Simulation summary

Th2(CN2)N2 (I4/mmm, No. 139) was studied in r2SCAN shifted to the HSE06 gap, where its refractive index at 589 nm (across c) equals 2.35 and its refractive index at 589 nm (along c) equals 2.62.
CaLa2Mg (P4/mmm, No. 123) was studied in r2SCAN meta-GGA, where its permittivity at 633 nm (ε1) equals -9.7 and its permittivity at 633 nm (ε2) equals 15.
Zr2TiRh3 (Immm, No. 71) (under uniaxial strain of +4.5% in the [001] direction) was studied in DFT (PBEsol), where its computed band gap equals 0.00 eV.
RhCu6Au2 (P6/mmm) was studied in r2SCAN meta-GGA, where its mean Bader charge (Rh) equals -0.31 e, its mean Bader charge (Cu) equals 0.19 e and its mean Bader charge (Au) equals -0.41 e.
MgAu6Ga (P4/mmm, No. 123) was studied in r2SCAN meta-GGA, where its states at the Fermi level per eV per atom of its element (Au 5d) equals 0.11, its states at the Fermi level per eV per atom of its element (Ga 4s) equals 0.19 and its states at the Fermi level per eV per atom of its element (Ga 4p) equals 0.59.
Within r2SCAN meta-GGA, Sr2ScPd4Sb3 (P-4m2) is found to have an electrons per atom (filled shells, Sb 5p) of 3.9 and a band centre from the Fermi level (filled shells, Sb 5p) of -3.23 eV.
The point defect F_Se in Cd3BeSe4 (P-43m, No. 215) (growth conditions most conducive to defect formation) was studied in r2SCAN+rVV10 with HSE06 band edges, where its formation energy with Fermi level in mid gap equals 1.58 eV.
Within r2SCAN+rVV10 shifted to the HSE06 gap, C14H13BrN2OS (P-1, No. 2) is found to have a refractive index at long wavelengths of 1.83, an electronic permittivity of 3.35, a refractive index at 589 nm of 1.91, a birefringence at long wavelengths of 0.272, a birefringence at 589 nm of 0.359 and a Abbe number of 13.
Within r2SCAN meta-GGA, Zr2Sb (P-62m) is found to have a wavelength (dip in reflectance) of 440 nm and a reflectance (dip in reflectance) of 36 %.
Within r2SCAN+U, CePu2O6 (P-3m1) is found to have a sizes of spin moments (with spin-orbit coupling, Pu) of 3.48 μB.
Within r2SCAN+U+rVV10, Cs2CrCl5 (P4/mmm, No. 123) is found to have an electron mass (along c) of 0.34 m_e.
Within EAM (force field), Pd6NiAg (P4/mmm, No. 123) is found to have a lowest optical phonon at the zone centre (negative if imaginary) of 93.14 cm⁻¹.
CaAu2Zn2Ga2 (R-3m, No. 166) was studied in r2SCAN meta-GGA, where its unscreened plasma energy of free electrons equals 6.13 eV, its least unscreened plasma energy over polarisations equals 4.64 eV, its lowest plasmon equals 12.75 eV, its plasmonic quality −ε1/ε2 at 633 nm equals 0.85, its sunlight absorbed by an opaque piece equals 30 % and its daylight through a 10 nm film equals 35 %.
Within r2SCAN+rVV10, Zr2Ni2InBi (I-42d, No. 122) (temperature: 300) is found to have a lattice thermal conductivity along c at 300 K by the Boltzmann equation in r2SCAN of 9.02 W/(m K).
Ti5WRh4 (P4/mmm, No. 123) was studied in r2SCAN meta-GGA, where its unscreened plasma energy of free electrons equals 4.28 eV, its least unscreened plasma energy over polarisations equals 2.21 eV, its lowest plasmon equals 11.63 eV, its sunlight absorbed by an opaque piece equals 41 %, its daylight through a 10 nm film equals 23 % and its width of hyperbolic range equals 0.00 eV.
Within HSE06 hybrid DFT, Ge2BiNbO6 (R3, No. 146) is found to have a computed smallest direct gap of 3.086 eV and a hole mass (harmonic mean over directions) of 0.703 m_e.
CrNbO4 (I41md, No. 109) (temp. 600 K) was studied in r2SCAN+U, where its frequency below which heat is carried in 100 nm grains (50%) equals 125 cm-1 and its frequency below which heat is carried in 100 nm grains (90%) equals 316 cm-1.
Within DFT (PBEsol), SnZnSe2 (Cm, No. 8) is found to have a lowest optical phonon at the zone centre (negative if imaginary) of 45.10 cm⁻¹, a mean electronic relative permittivity of 10.09 and a long-wavelength refractive index (mean over directions) of 3.176.
Within HSE06 with spin–orbit coupling, holes in Ba3SrGe2O8 (P-3m1) (remark: The holes are so heavy that they may hop rather than move in bands, which the calculation assumes) is found to have a Seebeck coefficient at 300 K (doping 1e+18 per cm³) of 742 μV/K, a Seebeck coefficient at 300 K (doping 1e+19 per cm³) of 544 μV/K, a Seebeck coefficient at 300 K (doping 1e+20 per cm³) of 348 μV/K and a Seebeck coefficient at 300 K (doping 1e+21 per cm³) of 167 μV/K.
Within r2SCAN+rVV10 with HSE06 band edges, the point defect V_O in PrOBr (P4/nmm, No. 129) (growth conditions most conducive to defect formation) (remark: further charges may be stable) is found to have a formation energy with Fermi level at valence band top (charge +2) of -6.26 eV, a formation energy with Fermi level at valence band top (charge +1) of -3.66 eV and a formation energy with Fermi level at valence band top (charge 0) of -0.01 eV.
non-crystalline AsTeS (atomic ratio As:Te:S = 7:20:73) was studied in r2SCAN+rVV10 (remark: a learned potential made the glass), where its mean Born charge (As) equals 1.89 e, its mean Born charge (S) equals -0.56 e and its mean Born charge (Te) equals 1.36 e.
Hf3TiAs2P2 (P3m1, No. 156) was studied in r2SCAN meta-GGA, where its mean interband ε2 from 800 to 2500 nm equals 35.
Within r2SCAN+U, Pb2CeCrO6 (P21/c) is found to have an energy above hull of 163 meV/atom and a density of 8.35 g/cm³.
IrAg7 (Fm-3m, No. 225) was studied in HISS, where its lowest optical phonon at the zone centre (negative if imaginary) equals 75.95 cm⁻¹.